DFT results

DFT (r2SCAN) run on Ag2P2S7 [C2/m] finished: unit cell volume (Z = 2) = 499.7 Å³
DFT (r2SCAN) run on Ta4CuAu2 [Cmmm] finished: unit cell volume (Z = 2) = 235.1 Å³
DFT-PBEsol run on rock-salt rubidium fluoride [Fm-3m] finished: unit cell volume (8 atoms) = 176.5 Å³
r2SCAN+rVV10 run on K3ThCl7 [Cm] finished: unit cell volume = 706.0 Å³, number of formula units Z = 2
DFT (r2SCAN) run on In5Se [C2/m] finished: unit cell volume (Z = 2) = 331.7 Å³
WC run on Bi2O2Se [I4/mmm] finished: unit cell volume (Z = 2) = 182.6 Å³
DFT (r2SCAN) run on IrPd2Pb6 [I4/mcm] finished: unit cell volume = 835.2 Å³, number of atoms in the cell = 36, volume per atom = 23.20 Å³
DFT (r2SCAN) run on MgZn2S2Se [I-4m2] finished: unit cell volume (Z = 2) = 259.2 Å³
r2SCAN+rVV10 run on BaAuPuTe3 [Cmcm] finished: unit cell volume = 775.4 Å³, number of formula units Z = 4
DFT-PBEsol run on NbPtAl [F-43m] finished: unit cell volume (12 atoms) = 217.3 Å³
DFT-PBEsol run on thiogallate-type cadmium thioaluminate finished: unit cell volume = 309.4 Å³, number of atoms in the cell = 14
PET-MAD-S 1.6 (machine-learned potential) run on PbGe2Se3 [P-3m1] finished: unit cell volume (Z = 1) = 148.7 Å³